| Crystal | Symmetry | System | Theory | Remark | Result |
|---|---|---|---|---|---|
| Sr2Au2Sb | Immm | - | r²SCAN | - | D(E) averaged from about 0.4 eV below to about 0.4 eV above EF 0.421 states/eV per atom |
| rhombohedral Sc8Ge3BiTe4 | R-3m | point defect V_Sc^0 (next to 1 Bi, 2 Ge and 3 Te), 32-atom cell | PBEsol | - | D(E) averaged from about 0.4 eV below to about 0.4 eV above EF 0.327 states/eV per atom |
| orthorhombic Pt4NiCu11 intermetallic | Fmmm | point defect V_Cu^0 (site 3 of 5), 32-atom cell | HSE12s | - | D(E) averaged from about 0.4 eV below to about 0.4 eV above EF 0.305 states/eV per atom |
| AuLi2 | Pnma | - | HSE06 | - | D(E) averaged from about 0.4 eV below to about 0.4 eV above EF 0.252 states/eV per atom |
| hexagonal HfPd2Al intermetallic | P63/mmc | - | PBEsol | - | D(E) averaged from about 0.4 eV below to about 0.4 eV above EF 0.508 states/eV per atom; Hill-averaged shear modulus GH 60.00 GPa; polycrystalline Young's modulus (Hill) 161.1 GPa; ΔE relative to Fm-3m -4.89 meV per atom; ν (Hill average) 0.342; longitudinal wave speed cL in a polycrystal 4.874 km/s |
| MnP-type WP | Pnma | Pb substituting for W, 1 in 16 | TM | - | D(E) averaged from about 0.4 eV below to about 0.4 eV above EF 0.498 states/eV per atom |
| cubic ytterbium platinum antimonide (YbPtSb) | F-43m | - | SG4 | - | D(E) averaged from about 0.4 eV below to about 0.4 eV above EF 0.657 states/eV per atom |
| orthorhombic silver gold germanide (Ag5AuGe2) | Amm2 | - | r²SCAN-L | - | D(E) averaged from about 0.4 eV below to about 0.4 eV above EF 0.291 states/eV per atom |
| tetragonal tantalum niobium nitride (Ta3Nb4N7) | I4/mmm | point defect B_N (site 4 of 4), 14.3% B | HSE06 | - | D(E) averaged from about 0.4 eV below to about 0.4 eV above EF 0.321 states/eV per atom |
| orthorhombic SnGa2Al2Ca2Ge | Cmmm | 1 + 1 superlattice | PBEsol | - | D(E) averaged from about 0.4 eV below to about 0.4 eV above EF 0.425 states/eV per atom |
| trigonal ZrRuAl intermetallic | P31m | point defect Cd_Al, 1 in 9 | HSE06 | - | D(E) averaged from about 0.4 eV below to about 0.4 eV above EF 0.559 states/eV per atom |
| orthorhombic Mg5Ag6Al intermetallic | Immm | - | r²SCAN | - | D(E) averaged from about 0.4 eV below to about 0.4 eV above EF 0.253 states/eV per atom; Hill-averaged shear modulus GH 34.29 GPa; polycrystalline Young's modulus (Hill) 89.39 GPa; ν (Hill average) 0.304; longitudinal wave speed cL in a polycrystal 4.411 km/s; polycrystalline transverse sound velocity 2.342 km/s |
| cubic MnAuCuAl intermetallic | F-43m | point defect Au_Mn^0, 32-atom cell | mTASK | - | D(E) averaged from about 0.4 eV below to about 0.4 eV above EF 0.258 states/eV per atom; DOS spin polarization near EF -11.16 %; net spin magnetic moment per cell 30.24 μ_B; maximum site-projected spin moment 4.322 μ_B |
| orthorhombic WCu3 intermetallic | Pmmn | on the lattice of WNi3 | HSE03 | - | D(E) averaged from about 0.4 eV below to about 0.4 eV above EF 0.537 states/eV per atom |
| Cu2As2O7 | C2/m | - | PBEsol | - | D(E) averaged from about 0.4 eV below to about 0.4 eV above EF 0.239 states/eV per atom; DOS spin polarization near EF 1.37 %; maximum site-projected spin moment 0.555 μ_B |
| CuInGa4O8 | F-43m | - | PBEsol | - | D(E) averaged from about 0.4 eV below to about 0.4 eV above EF 0.488 states/eV per atom; Hill-averaged shear modulus GH 53.22 GPa; polycrystalline Young's modulus (Hill) 144.9 GPa; elastic constant C11 225.7 GPa; elastic constant C12 147.8 GPa; elastic constant C44 65.62 GPa |
| YCu6O8Cl | Fm-3m | Ni substituting for Cu, 1 in 12 | SG4 | - | D(E) averaged from about 0.4 eV below to about 0.4 eV above EF 0.513 states/eV per atom |
| hexagonal close-packed Al | - | point defect Hg_Al, 1 in 48 | r²SCAN+SOC | - | D(E) averaged from about 0.4 eV below to about 0.4 eV above EF 0.397 states/eV per atom |
| tetragonal lanthanum gold germanide (LaAu2Ge2) | P4/nmm | - | r²SCAN | - | D(E) averaged from about 0.4 eV below to about 0.4 eV above EF 0.336 states/eV per atom |
| tetragonal Sc2ZrZn intermetallic | P4/mmm | point defect Zr_Zn^0, 32-atom cell | HSE06 | - | D(E) averaged from about 0.4 eV below to about 0.4 eV above EF 0.917 states/eV per atom |
| hexagonal zirconium tin phosphide (Zr5Sn3P) | P63/mcm | point defect Cd_Sn, 1 in 12 | PBEsol | - | D(E) averaged from about 0.4 eV below to about 0.4 eV above EF 0.572 states/eV per atom |
| tetragonal Sc4Y2Ge3O2 | I4/mmm | point defect Si_Ge (9-fold site), 16.7% Si | PBEsol | - | D(E) averaged from about 0.4 eV below to about 0.4 eV above EF 0.512 states/eV per atom |
| orthorhombic ScMo2Al2In2 intermetallic | Imm2 | - | LDA | - | D(E) averaged from about 0.4 eV below to about 0.4 eV above EF 0.521 states/eV per atom; excess enthalpy over a mechanical mixture of I4/mmm ScMo2Al4 and I4/mmm ScMo2In4 36.27 meV per atom |
| rhombohedral strontium silicide (SrSi2) | R-3m | point defect V_Si^0 (site 1 of 2), 24-atom cell | r²SCAN+SOC | - | D(E) averaged from about 0.4 eV below to about 0.4 eV above EF 0.235 states/eV per atom |
| Mo4TiSTe9 | Cm | - | GAM | - | D(E) averaged from about 0.4 eV below to about 0.4 eV above EF 0.406 states/eV per atom |
| tetragonal FeCo4ZnGa2 intermetallic | P4/mmm | - | r²SCAN | - | D(E) averaged from about 0.4 eV below to about 0.4 eV above EF 0.785 states/eV per atom; DOS spin polarization near EF -43.83 %; maximum site-projected spin moment 2.963 μ_B |
| orthorhombic TiCo intermetallic | Pnma | point defect V_Ti^0, 32-atom cell | HSE06 | - | D(E) averaged from about 0.4 eV below to about 0.4 eV above EF 0.562 states/eV per atom |
| rhombohedral TaNbCo3Cu intermetallic | R3m | - | r²SCAN | - | D(E) averaged from about 0.4 eV below to about 0.4 eV above EF 1.240 states/eV per atom |
| CsCl-type GaRh | - | - | vdW-DF2 | - | D(E) averaged from about 0.4 eV below to about 0.4 eV above EF 0.430 states/eV per atom |
| Hf2CoRh | P4/mmm | - | r²SCAN | doubtful: the cells may be in different spin or electronic states, so their differences needn't come from the stated change | D(E) averaged from about 0.4 eV below to about 0.4 eV above EF 0.929 states/eV per atom |
| monoclinic SrNiCuAu intermetallic | Pc | 2 + 2 superlattice | r²SCAN | doubtful: the average over energy may be far from the value at the Fermi level itself, and can even change the other way | D(E) averaged from about 0.4 eV below to about 0.4 eV above EF 0.534 states/eV per atom |
| monoclinic Al2Ga4N4SbP | Cm | +3% biaxial strain in the (100) plane, other dimensions held | SOGGA | - | D(E) averaged from about 0.4 eV below to about 0.4 eV above EF 0.181 states/eV per atom; strain-induced change in total energy 24.41 meV per atom; avg. in-plane stress (+ = tension) 8.608 GPa |